When Li4Ba3SrP4 [C2/m, No. 12] is calculated with PET-OMAD-S (machine-learned potential), the average linear CTE at 300 K is 17.50 10⁻⁶/K, the average Grüneisen parameter at 300 K is 1.307, the constant-pressure heat capacity at 300 K is 279.0 J/(mol K) and the entropy (298.15 K) is 393.1 J/(mol K).
When ordered GaAs0.25P0.75 [Cm, No. 8] is calculated with PET-OMAD-S (machine-learned potential), the average linear CTE at 300 K is 4.686 10⁻⁶/K, the average Grüneisen parameter at 300 K is 0.588, the constant-pressure heat capacity at 300 K is 44.80 J/(mol K) and the entropy (298.15 K) is 58.16 J/(mol K).
We ran r²SCAN on SiTeS [I212121, No. 24] and found that its average linear CTE at 300 K is 10.05 10⁻⁶/K, its average Grüneisen parameter at 300 K is 0.513, its constant-pressure heat capacity at 300 K is 65.70 J/(mol K) and its entropy (298.15 K) is 94.05 J/(mol K).
When fluorite-type mercury(II) fluoride (HgF2) is calculated with r²SCAN, the average linear CTE at 300 K is 18.97 10⁻⁶/K, the average Grüneisen parameter at 300 K is 2.293, the constant-pressure heat capacity at 300 K is 71.49 J/(mol K) and the entropy (298.15 K) is 97.53 J/(mol K).